| Formula | Space group | Theory | TO phonon wavenumber at the Brillouin zone centre [cm⁻¹] | experiment |
|---|---|---|---|---|
| carobbiite (KF) | - | PBE0 | 175 | zone-centre TO phonon 191 cm⁻¹ (300 K, absorption spectra) |
| rock-salt KBr | Fm-3m | r2SCAN0 | 116 | zone-centre TO phonon 113 cm⁻¹ (rock-salt, single crystal, from assignment of second-order Raman spectra) |